Simulation summary

r²SCAN shifted to the HSE06 gap gives Tl2ThTeO6 [Fm-3m] an E_onset (direct absorption, α = 10/μm) of 4.83 eV, a direct-transition absorption coefficient α(589 nm) of 0.00 per μm and an ideal solar cell efficiency for a 0.5 μm thick absorber with direct absorption only of 1.7 %.

r²SCAN+rVV10 predicts that CsEuAsS3 [P2_1/c, monoclinic] has an EFG tensor eigenvalue V_zz for Cs of 4.20 ×10²¹ V/m², an asymmetry parameter of the electric field gradient at Cs of 0.87, a magnitude of the Cs quadrupole coupling constant of 0.349 MHz, a highest ν_NQR(Cs) of 0.069 MHz, an EFG tensor eigenvalue V_zz for Eu of 9.02 ×10²¹ V/m² and an asymmetry parameter of the electric field gradient at Eu of 0.63.